First-principles data

compound; space group; method; result
trigonal TiSiC2; P3m1, #156; GGA-PBEsol; "unit cell volume 92.52 Å³; number of atoms in the cell 8"
hexagonal AgPb3; P63/mmc, #194; MACE-MPA-0 (machine-learned potential); "unit cell volume 227.5 Å³; number of atoms in the cell 8"
tetragonal WAl; P4/nmm, #129; r²SCAN; unit cell volume (Z = 2) 61.36 Å³
monoclinic Cu2Ag5; C2/m, #12; r2SCAN+rVV10; volume of the conventional unit cell (14 atoms) 215.7 Å³
Ag2ZnSiO4; I-4; HSEsol; conventional cell volume (16 atoms) 201.8 Å³
KCdSb; P4/nmm; r²SCAN; "volume of the conventional unit cell (6 atoms) 193.0 Å³; volume per atom 32.17 Å³"
tetragonal Bi2S2Te; I41md, #109; MACE-MPA-0+D3(BJ) (machine-learned potential); unit cell volume (Z = 4) 635.1 Å³
trigonal Cu2FeF9; P-3m1, #164; r2SCAN+U; volume of the unit cell (Z = 1) 160.2 Å³